Calculated properties

r2SCAN+rVV10 predicts that Sc3BiSb2 [Immm] has a N(EF) including spin-orbit coupling of 0.16 per eV per atom.

r2SCAN meta-GGA predicts that TiNiPt2 [P4/mmm] has a N(EF) including spin-orbit coupling of 0.14 per eV per atom and an atomization energy per atom with SOC of 5.69 eV atom⁻¹.

r2SCAN meta-GGA gives Mg2IrAu [Fm-3m] a N(EF) including spin-orbit coupling of 0.35 per eV per atom.

r2SCAN meta-GGA predicts that Cu2Au3Ge [P4/mmm] has a N(EF) including spin-orbit coupling of 0.28 per eV per atom.

r2SCAN meta-GGA gives Y2ScIr4Ga3 [P-4m2] a N(EF) including spin-orbit coupling of 0.52 per eV per atom.

r2SCAN meta-GGA predicts that SrAu2Sn [P6_3/mmc] has a N(EF) including spin-orbit coupling of 0.44 per eV per atom.

r2SCAN meta-GGA gives CeAm2N3 [Immm] a N(EF) including spin-orbit coupling of 1.21 per eV per atom.

r2SCAN meta-GGA predicts that SnVSe2 [R-3m] has a N(EF) including spin-orbit coupling of 0.61 per eV per atom.

r2SCAN meta-GGA predicts that SrFeTa2N4 [Cmcm] has a N(EF) including spin-orbit coupling of 0.13 per eV per atom.

r2SCAN meta-GGA predicts that Ba2Au7Al12 [P-6] has a N(EF) including spin-orbit coupling of 0.32 per eV per atom.

r2SCAN meta-GGA predicts that Pd4BiAs [P2_1/m] has a N(EF) including spin-orbit coupling of 0.45 per eV per atom.

r2SCAN meta-GGA predicts that ScMnSn [P-62m] has a N(EF) including spin-orbit coupling of 0.65 per eV per atom.

r2SCAN meta-GGA gives Hf3GaCN [P-3m1] a N(EF) including spin-orbit coupling of 0.31 per eV per atom.

r2SCAN+rVV10 gives La2YSnN [P4/mmm] a N(EF) including spin-orbit coupling of 0.67 per eV per atom.

r2SCAN meta-GGA predicts that AgAu5Al [P4/mmm] has a N(EF) including spin-orbit coupling of 0.27 per eV per atom.

r2SCAN meta-GGA predicts that Hf2TiPd2Cu2As4 [Pm] has a N(EF) including spin-orbit coupling of 0.38 per eV per atom.

r2SCAN meta-GGA gives Ba8Sr6Pt [R-3] a N(EF) including spin-orbit coupling of 0.85 per eV per atom.

r2SCAN meta-GGA gives NpPuN3 [C2/m] a N(EF) including spin-orbit coupling of 0.36 per eV per atom.

r2SCAN+rVV10 predicts that FrZnAmTe3 [Cmcm] has a N(EF) including spin-orbit coupling of 0.51 per eV per atom.

r2SCAN meta-GGA gives ScFe4Sn [F-43m] a N(EF) including spin-orbit coupling of 1.18 per eV per atom.

r2SCAN meta-GGA gives W2RhPt2 [C2/m] a N(EF) including spin-orbit coupling of 0.71 per eV per atom and an atomization energy per atom with SOC of 6.32 eV atom⁻¹.

r2SCAN meta-GGA predicts that MnNiPtGa [F-43m] has a N(EF) including spin-orbit coupling of 0.66 per eV per atom.

r2SCAN meta-GGA gives Mg2Pt2Zn3 [C2/m] a N(EF) including spin-orbit coupling of 0.35 per eV per atom and an atomization energy per atom with SOC of 3.14 eV atom⁻¹.

r2SCAN meta-GGA predicts that Nb4AlSb2 [I4/mcm] has a N(EF) including spin-orbit coupling of 0.30 per eV per atom.

r2SCAN meta-GGA gives CrPd9Sb2 [P4/mmm] a N(EF) including spin-orbit coupling of 0.53 per eV per atom.

r2SCAN meta-GGA predicts that TiTaMn2 [P4/mmm] has a N(EF) including spin-orbit coupling of 0.50 per eV per atom and an atomization energy per atom with SOC of 4.78 eV atom⁻¹.

r2SCAN meta-GGA gives NbFeCoIr [Pmmm] a N(EF) including spin-orbit coupling of 0.65 per eV per atom and an atomization energy per atom with SOC of 5.71 eV atom⁻¹.

r2SCAN meta-GGA gives Sc3Mg3Pd2Pt [P-62m] a N(EF) including spin-orbit coupling of 0.72 per eV per atom.

r2SCAN meta-GGA predicts that ScNi2Sb2 [P4/nmm] has a N(EF) including spin-orbit coupling of 0.48 per eV per atom.

r2SCAN meta-GGA gives Rh4IrPt3 [C2/m] a N(EF) including spin-orbit coupling of 1.32 per eV per atom and an atomization energy per atom with SOC of 5.39 eV atom⁻¹.

r2SCAN meta-GGA predicts that NbPtBe [Pnma] has a N(EF) including spin-orbit coupling of 0.61 per eV per atom and an atomization energy per atom with SOC of 5.77 eV atom⁻¹.

r2SCAN meta-GGA gives Mg2AuGa3 [Pmm2] a N(EF) including spin-orbit coupling of 0.27 per eV per atom.